r²SCAN+U predicts that BaZnMnF7 (P21/c) has a volume of 13 Å³ per atom.
DFT-r2SCAN predicts that Cu2PSe3 (Imm2) has a volume of 21 Å³ per atom.
r²SCAN+rVV10 predicts that Ag1 Br6 Cl2 Pb3 (C2/m) has a volume of 33 Å³ per atom.
DFT-r2SCAN gives B6 Mg4 O12 S1 (I-43m) a volume of 10 Å³ per atom.
r²SCAN+rVV10 predicts that Al3 Se6 Y1 (P1) has a volume of 26 Å³ per atom.
MACE-MPA-0 (machine-learned potential) predicts that Cr3FeCo4 (I4/mmm) has a volume of 11 Å³ per atom.
DFT-r2SCAN predicts that KNa2Au3SbP (R3m) (-1.6% biaxial strain in the (0001) plane) has a volume of 25 Å³ per atom.
DFT-r2SCAN predicts that Cu1 Ni5 Ti6 (P-1) has a volume of 14 Å³ per atom.